Calculated properties

formula  symmetry  system  method  remark  result
Mo(110) coating on BaO(001)  -  -  r2SCAN+rVV10  -  interfacial distance 2.43 Å
Y2O2(SO4)  I-42m  -  DFT-r2SCAN  has imaginary modes; without LO-TO splitting  top zone-centre optical mode 1189 1/cm
monoclinic Pb2HgO2Cl2  C2/m  -  DFT-r2SCAN  -  effective mass of electrons 0.58 m₀
Nb3Mo2  I4/mmm  -  DFT-r2SCAN  -  imaginary part of the interband dielectric function at 3 eV 20; imaginary part of the interband dielectric function at 5 eV 21
rhombohedral SrCa2MgAu4  R-3m  -  DFT-r2SCAN  -  density of states at the Fermi energy including spin-orbit interaction 0.50 per eV per atom
Cs2KInCl5  Cmc21  -  r2SCAN+rVV10  -  electronic density of states at the Fermi level N(EF) 0.073 per eV per atom
orthorhombic UCoB4  Pbam  -  DFT-r2SCAN  -  plasma energy 1.27 eV; rms band velocity at the Fermi level 1.31 ×10⁵ m/s; interconnect figure of merit ρλ 42.8 ×10⁻¹⁶ Ω m²; min. plasma freq. 0.84 eV; highest plasma frequency ωp in any direction 1.56 eV; electrical resistivity times electron mean free path (ρ·λ) for transport along the best axis 26.9 ×10⁻¹⁶ Ω m²
orthorhombic LaAsS  Pnma  -  DFT-r2SCAN  -  elastic tensor component C44 67.5 GPa; elastic tensor component C55 38.0 GPa; elastic tensor component C66 39.7 GPa
In2Se2S  P61  -  DFT-r2SCAN  -  magnetization M 0.00 μ_B/atom
orthorhombic Ta4Nb3W  Pmna  -  DFT-r2SCAN  -  average Bader charge of Ta 0.04 e; average Bader charge of Nb 0.26 e; average Bader charge of W -0.95 e
orthorhombic FePt3Ni4(010)  Immm  5.6-Å-thick slab  DFT-r2SCAN  -  work function Φ 5.11 eV
triclinic Ag5HgCl12  P-1  -  r2SCAN+rVV10  -  nearest-neighbour bond length d(Ag–Cl) 2.45 Å; nearest-neighbour bond length d(Hg–Cl) 2.58 Å
Cd3ZnSSe3  Amm2  Al substituting for Zn, 1 in 4  DFT-r2SCAN  -  substitutional energy 0.58 eV
beta-NbON  -  O vacancy  r2SCAN with HSE06 band edges  further charges may be stable  unpaired electron count at charge +2 0.00; unpaired electron count at charge +1 1; unpaired electron count at charge 0 0.00
monoclinic Cs2HgZn2GeTe6  C2/c  -  DFT-r2SCAN  -  formation energy from the elements -0.63 eV atom⁻¹
trigonal RaFeIO6  P312  -  DFT-r2SCAN  -  in-plane (ab) electron effective mass 1.9 m₀; electron effective mass along c 6.6 m₀
CuAlTe2  Pm  -  HSE06 + spin-orbit coupling  -  intrinsic Seebeck coefficient along the direction of highest electrical conductivity at 600 K 409 uV/K; intrinsic Seebeck coefficient along the direction of highest electrical conductivity at 900 K 161 uV/K; intrinsic Seebeck coefficient along the second most conductive axis at 600 K -602 uV/K; intrinsic Seebeck coefficient along the second most conductive axis at 900 K -404 uV/K; Seebeck coefficient S of the undoped material at 600 K along the principal axis of lowest conductivity -99 uV/K; Seebeck coefficient S of the undoped material at 900 K along the principal axis of lowest conductivity -135 uV/K
hexagonal TiTa2  P63/mmc  -  DFT-r2SCAN  -  density 12.17 g/cm^3; average distance from each atom to its closest neighbor 2.816 Å; unit-cell edge length a 5.448 Å; unit-cell edge length c 8.704 Å; Ta-site bond distance averaged over the first neighbor shell 2.906 Å
orthorhombic K2CuTaSe4(012)  Fddd  -  r2SCAN+rVV10  -  surface formation energy 0.28 J m-2
orthorhombic AgNb4O9(AsO4)  Cmcm  -  DFT-r2SCAN  -  E_above_hull 6 meV per atom; E_coh per atom 6.00 eV atom⁻¹; density 4.61 g/cm^3
hexagonal BaNiO3(11-20) on a tetragonal Ba2ZrO4(001) substrate  -  -  r2SCAN+rVV10 with HSE06 band edges  -  ΔEv (film relative to the substrate) -1.39 eV; ΔEc (film relative to the substrate) -2.80 eV
α-LiMgN(110)  F-43m  8.8-Å-thick slab  DFT-r2SCAN  -  surface electron affinity χ 2.47 eV
tetragonal RbSn2Br5  I4/mcm  Br vacancy, position 16l, fractional coordinates 0.16, 0.66, 0.36, optimal growth conditions for incorporating the defect  r2SCAN+rVV10 with HSE06 band edges  -  formation energy with the Fermi level at midgap 0.28 eV
rhombohedral BaCaIn2I6  R3  -  r2SCAN+rVV10  -  Vzz at the Ba nucleus 3.53 ×10²¹ V/m²; quadrupole asymmetry parameter for barium 0.00; unsigned quadrupole coupling constant (QCC) of Ba 20.2 MHz; highest nuclear quadrupole resonance frequency of barium 10.1 MHz; Vzz at the Ca nucleus 0.162 ×10²¹ V/m²; quadrupole asymmetry parameter for calcium 0.00
orthorhombic CaO2(100)  Pna21  terminated by O over Ca  DFT-r2SCAN  -  vertical relaxation of surface oxygen (negative towards the centre of the slab) -0.38 Å
hexagonal W3MoTe4Se4  P-6m2  -  r2SCAN+rVV10  -  elastic tensor component C11 168 GPa; elastic tensor component C12 33.3 GPa; elastic tensor component C13 11.4 GPa; elastic tensor component C33 47.3 GPa; elastic tensor component C44 17.4 GPa
Ti3NbC2P2  P3m1  -  DFT-r2SCAN  -  Vzz at the Nb nucleus -1.98 ×10²¹ V/m²; quadrupole asymmetry parameter for niobium 0.00; unsigned quadrupole coupling constant (QCC) of Nb 15.3 MHz; highest nuclear quadrupole resonance frequency of niobium 2.55 MHz
tetragonal MnCo2Ga4  P4/mmm  -  r2SCAN+DMFT at 600 K with a fixed double counting  -  visible light transmittance of a 10 nm metal film (DMFT) 30 %; Eg from paramagnetic DMFT optics 0.0 eV; DMFT optical conductivity integrated up to 0.5 eV, normalized to the band-structure value 82 %; DMFT-calculated linear absorption coefficient for 5000 nm light 24.1 per μm; reflectance at a wavelength of 5000 nm from dynamical mean-field theory 81 %; flat-surface solar absorptivity calculated by DMFT 46.4 %
cubic Ca4MgAu  F-43m  -  DFT-r2SCAN  -  density of states at the Fermi energy including spin-orbit interaction 0.93 per eV per atom
monoclinic Sn(BF4)2  C2/m  holes in the valence band  HSE06 + spin-orbit coupling  -  absolute Seebeck coefficient S(T = 600 K) at doping level N = 1e+18 cm⁻³ 752 uV/K; absolute Seebeck coefficient S(T = 600 K) at doping level N = 1e+19 cm⁻³ 554 uV/K; absolute Seebeck coefficient S(T = 600 K) at doping level N = 1e+20 cm⁻³ 356 uV/K; absolute Seebeck coefficient S(T = 600 K) at doping level N = 1e+21 cm⁻³ 161 uV/K
monoclinic Li5CuO4  C2/m  under biaxial strain of -1% in the (100) plane  PBEsol+DMFT  -  largest lasting magnetic moment of any d shell in the paramagnetic regime 0.028 μB; max. instantaneous d moment 0.817 μB
tetragonal Ba2Al4Si3As  P-4m2  -  AM05  -  cell volume per atom 21.8 A^3/atom